Computed values

* ScGaP2 (R3m): r2SCAN unit-cell volume (hexagonal axes, Z = 3) 245.8 Å³
* orthorhombic Cu2SiS3 (Fdd2): HSE06 volume of the unit cell 1712 Å³, number of atoms in the cell 96
* monoclinic TiSi3 (P2_1/m): r2SCAN unit cell volume 1231 Å³, number of formula units Z 20, volume per atom 15.39 Å³
* fergusonite-type NdTaO4: r2SCAN volume of the unit cell (Z = 4) 319.0 Å³, volume per atom 13.29 Å³
* Sc2Co12B7 (P-6): r2SCAN unit cell volume (Z = 1) 196.6 Å³, volume per atom 9.360 Å³
* L12 LaPd3 (Pm-3m): PBEsol unit cell volume (4 atoms) 71.51 Å³
* rhombohedral Nb2GaAl3 (R-3m): HSE03 unit cell volume (hexagonal axes) 280.3 Å³, number of formula units Z 3
* rhombohedral Mg3Nb2O8 (R-3m): r2SCANh volume of the unit cell (hexagonal axes, Z = 3) 461.0 Å³, volume per atom 11.82 Å³
* tetragonal AuPt3 (I4/mmm): EAM (force field) cell volume V 123.7 Å³, number of formula units Z 2
* ilmenite-type ZnGeO3: rigid-ion Morse (force field) volume of the conventional unit cell (hexagonal axes, 30 atoms) 291.8 Å³
* orthorhombic ZrWO4F2 (Pmmm): PET-OMAD-S (machine-learned potential) cell volume V (Z = 1) 126.3 Å³
* ScAl2N3 (I-4m2): r2SCAN cell volume (Z = 2) 140.4 Å³, volume per atom 11.70 Å³
* cubic Nb3W (Pm-3n): PBE unit-cell volume 143.1 Å³, number of atoms in the cell 8
* rhombohedral MoAg (R-3m): PBEsol cell volume (hexagonal axes, Z = 3) 94.87 Å³
* Ba3Si4P6 (P21/m): r2SCAN+rVV10 conventional cell volume 624.8 Å³, number of atoms in the cell 26
* tetragonal ZrV2Mn (P4/mmm): BEEF-vdW unit cell volume (Z = 1) 59.97 Å³, volume per atom 14.99 Å³
* tetragonal InAsO4 (I-4): r2SCAN unit cell volume (12 atoms) 226.8 Å³, volume per atom 18.90 Å³
* cubic ScTi7Fe8 (Pm-3m): r2SCAN unit-cell volume 206.7 Å³, number of formula units Z 1, volume per atom 12.92 Å³
* monoclinic RbNaZnS2 (C2/c): r2SCAN cell volume V (Z = 4) 507.8 Å³
* orthorhombic Sr2Ge2Si (Cmcm): r2SCAN volume of the unit cell 516.4 Å³, number of atoms in the cell 20
* W3Fe5 (P4/mmm): LDA unit cell volume (8 atoms) 97.70 Å³
* 2H-Ag: r2SCAN unit-cell volume (2 atoms) 34.74 Å³, volume per atom 17.37 Å³
* orthorhombic AuNCO (Cmcm): LDA (remark: doubtful: it relaxed to a cell whose proportions differ from the given one's by over 8%) cell volume V 222.7 Å³, number of formula units Z 4
* rhombohedral Ba4Se3 (R-3m): PET-OMat-S (machine-learned potential) cell volume V (hexagonal axes) 891.2 Å³, number of formula units Z 3, volume per atom 42.44 Å³
* tetragonal RhPt (P4/nmm): PET-OMAD-S (machine-learned potential) unit cell volume (4 atoms) 56.92 Å³
* monoclinic Co2CuAl4 (C2/m): PBEsol cell volume 187.2 Å³, number of formula units Z 2
* TiAgAl2 (I-4m2): r2SCAN unit cell volume (8 atoms) 129.7 Å³
* monoclinic Ir2NbMoO8 (Pm): PBE unit cell volume (12 atoms) 136.9 Å³
* monoclinic Bi2Se3 (C2/m): HSE06+D3 cell volume V (Z = 4) 557.6 Å³, volume per atom 27.88 Å³
* tetragonal MgPd5Sn (P4/mmm): HSE06 unit cell volume 118.6 Å³, number of formula units Z 1
* cubic Fe (Fm-3m): PBEsol (remark: doubtful) unit cell volume 39.36 Å³, number of atoms in the cell 4
* monoclinic Ca4LaY3Ir4Zn4 (C2): HSE06 unit cell volume 757.4 Å³, number of atoms in the cell 32